formula  symmetry  method  remark  result
rhombohedral K<sub>4</sub>CrSe<sub>2</sub>Cl<sub>3</sub>  No. 166  r2SCAN+rVV10  the magnetic order is undecided  net moment per formula unit 3.0 μB
Ti3Rh2Ag  P4/mmm  TM  another spin order may be lower  net moment per formula unit 1.4 μB
monoclinic Ti<sub>2</sub>PdAu<sub>2</sub>  No. 12  r2SCAN  -  total spin moment per formula unit 0.00 μB
cubic Rb<sub>2</sub>Sn<sub>2</sub>Te<sub>3</sub>  No. 199  PBE  -  magnetic moment per formula unit 0.00 μB
MgCoTi(AsO4)3  R3c  r2SCAN+U  -  total magnetic moment 0.00 μB/formula unit
CeCo3B2  P6/mmm  r2SCAN  -  total spin moment per formula unit 0.01 μB
PaNiGa5  P4/mmm  r2SCAN  -  total magnetic moment 0.00 μB per formula unit
tetragonal Nd<sub>2</sub>NiO<sub>4</sub>  No. 139  PBEsol  other calculations of this phase find no net moment  magnetic moment per formula unit 5.60 μB
orthorhombic tungsten dioxydichloride  No. 42  PBEsol  -  net moment 0.00 μB/formula unit
rhombohedral iron(II) chloride  No. 166  PBEsol  other calculations of this phase find no net moment  total spin moment 4.00 μB/formula unit
tetragonal Ni<sub>8</sub>Ga  No. 139  AM05  -  M<sub>tot</sub> per f.u. 3.01 Bohr magnetons
Sc2Se3  P3m1  r2SCAN  -  net magnetic moment 0.00 μB per formula unit
monoclinic BaGdO<sub>2</sub>  No. 12  PBEsol  another spin order may be lower  net magnetic moment 6.87 μB per formula unit
tetragonal Mg<sub>3</sub>NiO<sub>4</sub>  No. 139  r2SCAN+U  -  total spin moment 0.00 μB per formula unit
orthorhombic Cs<sub>2</sub>AgF<sub>4</sub>  No. 64  PBE+D3  in its own antiferromagnetic order  magnetic moment 0.00 μB per formula unit
Co5SiP2  Amm2  r2SCAN+rVV10  -  magnetic moment 0.00 μB per formula unit